Calculated properties

PET-OMat-S (machine-learned potential) predicts that RbNaZn₂Bi₂ intermetallic (space group P3̄m1) has a modulus of rigidity (Hill average) of 14.33 GPa, an aggregate Young's modulus Y (VRH) of 34.88 GPa, a c11 of 67.51 GPa, a c12 of 18.55 GPa, a c13 of 6.42 GPa and a c33 of 20.87 GPa.

PET-OMat-S (machine-learned potential) gives Ni2PdSn4 (space group R-3m) a modulus of rigidity (Hill average) of 37.86 GPa, an aggregate Young's modulus Y (VRH) of 100.4 GPa, a c11 of 137.8 GPa, a c12 of 83.71 GPa, a c13 of 66.83 GPa and a c33 of 154.5 GPa.

SevenNet-0 (machine-learned potential) predicts that NbCoCu₄ intermetallic (space group F4̄3m) has a modulus of rigidity (Hill average) of 36.36 GPa, an aggregate Young's modulus Y (VRH) of 100.6 GPa, a c11 of 177.6 GPa, a c12 of 127.8 GPa, a c44 of 46.89 GPa and an isotropic Poisson ratio (VRH) of 0.384.

GFN1-xTB (tight binding) gives Be₂TeSe (space group Cmmm) a modulus of rigidity (Hill average) of 50.55 GPa, an aggregate Young's modulus Y (VRH) of 125.3 GPa, an ω_max(Γ) of the simulation cell of 677.4 cm-1, an energy of mixing ΔE_mix (reference states: BeSe and BeTe, both in space group P42/mnm) of 28.19 meV per atom, an isotropic Poisson ratio (VRH) of 0.239 and a polycrystalline longitudinal sound velocity of 5.655 km/s.